DFT results

Compound	Space group	Case	Method	Remark	Result
Ca₄MgAl₂Si₃O₁₄	P1	p-type conduction	r²SCAN + SOC	The holes are so heavy that they may hop rather than move in bands, which the calculation assumes	Seebeck coefficient at 300 K (doping 1e+18 per cm³) 718 μV/K; Seebeck coefficient at 300 K (doping 1e+19 per cm³) 519 μV/K; Seebeck coefficient at 300 K (doping 1e+20 per cm³) 320 μV/K; Seebeck coefficient at 300 K (doping 1e+21 per cm³) 108 μV/K
Ti₂Mn	I4/mmm	-	DFT (r2SCAN)	-	Curie temperature 238 K; mean field temperature 279 K; Curie Weiss temperature 279 K
Sc₉Al₃O₂	P3̄m1	-	DFT (r2SCAN)	-	largest atomic moment 0.24 μB; magnetisation 0.17 T; size of the spin polarisation at Fermi level 13 %; lead of parallel spins over the best other order 6 meV per magnetic atom
CaYAgZn	P4mm	(100) surface, outermost layer half a plane of AgZn, subsurface CaY	DFT (r2SCAN)	-	work function 3.50 eV